{"compound": "D022 Ni3Nb", "system": "uniaxial strain ε = +2% along [001]", "method": "r2SCAN", "calculated bandgap [eV]": 0.0}
{"compound": "zirconium tantalum nitride ZrTa2N", "space_group": "No. 129", "method": "r2SCAN", "plasma energy ħω_p [eV]": 4.53, "root-mean-square Fermi velocity [×10⁵ m/s]": 4.38, "ρ0 × λ [×10⁻¹⁶ Ω m²]": 11.6, "ωp,min [eV]": 3.84, "largest intraband plasma frequency [eV]": 4.83, "ρλ product along the best axis [×10⁻¹⁶ Ω m²]": 10.6}
{"compound": "Ga2Ba3O5F2", "space_group": "No. 139", "method": "r2SCAN", "magnetic moment per atom [μ_B/atom]": 0.0}
{"compound": "SnSi3Ge6", "space_group": "No. 8", "system": "[010], [100] shear strain component = +3.38%", "method": "SevenNet-0 (machine-learned potential)", "min. optical phonon freq. at Γ (imag. as negative) [cm-1]": 58.59}
{"compound": "Fr3LaF6", "space_group": "C2/m", "method": "r2SCAN", "calculated minimum direct energy gap [eV]": 5.96, "calculated Eg^SOC [eV]": 5.72, "calculated minimum vertical band gap in the presence of SOC [eV]": 5.72}
{"compound": "BaBi2O4", "space_group": "C2/m", "system": "N on O's site, site 4i at 0.08 0 0.17, in the growth that favours it most", "method": "r2SCAN+rVV10 with HSE06 band edges", "energy of formation for net charge +3 with the electron chemical potential at the VBM [eV]": -0.34, "energy of formation for net charge +2 with the electron chemical potential at the VBM [eV]": 0.63, "energy of formation for net charge 0 with the electron chemical potential at the VBM [eV]": 3.49, "energy of formation for net charge -1 with the electron chemical potential at the VBM [eV]": 4.84}
{"compound": "Sr2LuWO6", "space_group": "C2/m", "method": "HSE06", "bulk modulus K [GPa]": 157}
{"compound": "Ti4K4OI12", "space_group": "No. 8", "method": "r2SCAN+U+rVV10", "C11 [GPa]": 31.4, "C12 [GPa]": 9.5, "C13 [GPa]": 12.5, "C22 [GPa]": 27.4, "C23 [GPa]": 9.2, "C33 [GPa]": 30.7}
{"compound": "Nb-Mn-Fe compound Nb3Mn2Fe", "space_group": "No. 123", "method": "r2SCAN", "interband imaginary permittivity ε″ at 3 eV": 26, "interband imaginary permittivity ε″ at 5 eV": 16}
{"compound": "Nb-Ni-Ga compound Nb2Ni3Ga", "space_group": "No. 194", "method": "r2SCAN", "EFG tensor eigenvalue Vzz for Nb [×10²¹ V/m²]": -0.89, "Nb-site field-gradient asymmetry parameter": 0.00, "magnitude of the Nb quadrupole coupling constant [MHz]": 6.88, "highest zero-field quadrupole resonance frequency of the Nb nuclei [MHz]": 1.15, "EFG tensor eigenvalue Vzz for Ni [×10²¹ V/m²]": -1.03, "Ni-site field-gradient asymmetry parameter": 0.62}
{"compound": "La4Bi2SbP", "space_group": "P2/m", "method": "r2SCAN+rVV10", "PDOS(EF) of lanthanum 5d orbitals per eV per atom of La": 0.079, "PDOS(EF) of lanthanum 4f orbitals per eV per atom of La": 0.020, "PDOS(EF) of bismuth 6s orbitals per eV per atom of Bi": 0.00, "PDOS(EF) of bismuth 6p orbitals per eV per atom of Bi": 0.094, "PDOS(EF) of antimony 5s orbitals per eV per atom of Sb": 0.00, "PDOS(EF) of antimony 5p orbitals per eV per atom of Sb": 0.058}
{"compound": "Hf-Ir-Sn compound HfIrSn", "space_group": "No. 189", "method": "r2SCAN", "highest zero-field quadrupole resonance frequency of the Hf nuclei [MHz]": 145, "EFG tensor eigenvalue Vzz for Sn [×10²¹ V/m²]": -3.48, "Sn-site field-gradient asymmetry parameter": 0.25}